Calculated properties

1. In₃AsO₇ (C222₁): r2SCAN meta-GGA (remark: without LO-TO splitting) highest optical phonon frequency at Γ 860 1/cm
2. Pb₂SrSiCl₂ (Immm): optB88-vdW (remark: without LO-TO splitting) highest optical phonon frequency at Γ 249 1/cm
3. Mg6TiO8 (Fm-3m): PET-OMat-S (machine-learned potential) (remark: without LO-TO splitting) highest optical phonon frequency at Γ 638 1/cm
4. CuAlO₅As (P2₁/c): r2SCAN meta-GGA (remark: without LO-TO splitting) highest optical phonon frequency at Γ 972 1/cm
5. AgPdO₂ (Pmmm), (001)-plane biaxial strain: +1%: DFT (PBEsol) (remark: without LO-TO splitting) highest optical phonon frequency at Γ 545 1/cm
6. In₄N₃Sb (Pm): r2SCAN meta-GGA (remark: without LO-TO splitting) highest optical phonon frequency at Γ 526 1/cm
7. TaCrO₄ (P2/c): PBEsol+U (remark: without LO-TO splitting) highest optical phonon frequency at Γ 805 1/cm
8. MgCaSrAsP (Cmc2₁): r²SCAN+rVV10 (remark: without LO-TO splitting) highest optical phonon frequency at Γ 315 1/cm
9. Ag₂SrGeSe₂S₂ (C2): r2SCAN meta-GGA (remark: without LO-TO splitting) highest optical phonon frequency at Γ 382 1/cm
10. Ag₅Cu₂ (C2/m), fixed Pt₂Ag₅ cell: PET-OMat-S (machine-learned potential) (remark: without LO-TO splitting) highest optical phonon frequency at Γ 148 1/cm
11. Fe₄CaBaO₈ (P3̄1m): r²SCAN+U (remark: without LO-TO splitting) highest optical phonon frequency at Γ 804 1/cm
12. AlInB₂P₄ (Pmm2), at 5 gigapascals: r2SCAN meta-GGA (remark: without LO-TO splitting) highest optical phonon frequency at Γ 683 1/cm